Computed values

Formula & Symmetry & System & Theory & Full width at half height of the defect luminescence band at 300 K [eV] & Defect electron-phonon coupling strength (Huang-Rhys S) \\
\hline
CuGaTeSe & No. 24 & Co_{Cu} & the study of a defect (r2SCAN+rVV10, along one configuration coordinate) & 0.19 & 6.9 \\
Cd4TeSe3 & No. 25 & Bi_{Te} & the study of a defect (r2SCAN+rVV10, along one configuration coordinate) & 0.26 & 14.3 \\
ZnInGaO4 & No. 160 & Co_{Zn} & the study of a defect (r2SCAN, along one configuration coordinate) & 0.56 & 12.3 \\
Ge4SeS3 & No. 2 & Pb_{Se} & the study of a defect (r2SCAN+rVV10, along one configuration coordinate) & 0.26 & 12.6 \\
Cu2HgIn2S5 & Cm & Ru on Hg's site & the study of a defect (r2SCAN, along one configuration coordinate) & 0.22 & 5.6 \\